* Cs₂Mg₂Zn₆AsP₅ (Fmm2, #42): r²SCAN unit-cell volume 1446 Å³, number of formula units Z 4, volume per atom 22.60 Å³
* CsLi₂Cd₂Cl₇ (I4/mmm, #139): r2SCAN+rVV10 cell volume V 568.1 Å³, number of formula units Z 2
* LaRhSb (Pnma, #62): r2SCAN+rVV10 cell volume V (12 atoms) 278.2 Å³
* Cd₂GeTe₄ (P-42m, #111): r2SCAN+rVV10 unit cell volume 237.1 Å³, number of atoms in the cell 7